Task: estimate the DFT-r2SCAN result for Nb<sub>4</sub>NiSi (#124).
Answer: rms displacement along one axis at 298 K (Nb) 0.063 Å, rms displacement along one axis at 298 K (Ni) 0.061 Å and rms displacement along one axis at 298 K (Si) 0.063 Å

Q: What does r²SCAN+rVV10 give for cubic MgAg(100) on a monoclinic PbTi<sub>3</sub>O<sub>7</sub>(001) substrate?
A: The shortest distance across is 1.95 Å and the interface dipole is -0.948 eV.